Computed values

Compound  Space group  Method  DOS effective mass md* of the conduction band [mₑ]  Effective conduction band density of states (300 K) [cm^-3]  gap to the next-higher conduction band [eV]  mh [mₑ]  Hole DOS effective mass [mₑ]  300 K effective density of valence-band states NV [cm^-3]
Tl2Y2Te3Se  P3m1  r2SCAN+rVV10  2.6  1.1e+20  0.15  0.26  0.26  3.4e+18